compound  symmetry  functional  result
Ag12 Al11 Bi1 S12 Se12  P1, #1  r2SCANh  unit cell volume 1119 Å³; number of atoms in the cell 48; volume per atom 23.31 Å³
Hf3 O7 Pb1  P2_1/m, #11  DFT (PBEsol)  volume of the conventional unit cell (Z = 2) 313.9 Å³
KZrF5  P-1  r2SCAN meta-GGA  unit cell volume (42 atoms) 573.7 Å³
Ca1 Sc2 Si2  Cmce, #64  DFT (PBEsol)  cell volume (Z = 16) 1677 Å³
NiPdZn2  Fm-3m  r2SCAN meta-GGA  unit-cell volume 205.3 Å³; number of atoms in the cell 16
S1 Se7 Sn3 Zr1  P3m1, #156  SevenNet-l3i5+D3(BJ) (machine-learned potential)  conventional cell volume 305.3 Å³; number of atoms in the cell 12; volume per atom 25.44 Å³
Al1 Mo4  I4/m, #87  r2SCAN meta-GGA  volume of the unit cell 154.2 Å³; number of atoms in the cell 10; volume per atom 15.42 Å³
Al1 Ge2 Sr3  C2/m, #12  r2SCAN meta-GGA  volume of the unit cell 761.3 Å³; number of formula units Z 4; volume per atom 31.72 Å³